Calculated properties

compound & space group & case & method & defect's acceptor level, above the valence-band top [eV] & defect's deepest level, from the nearer band edge [eV] & peak of the defect's emission [eV] & defect's classical barrier to capture [eV] \\
\hline
MgC20N2F28 & P-1 & Na on Mg's site & r²SCAN+rVV10, against HSE06's band edges & 1.76 & 1.76 & 2.94 & 6.02 \\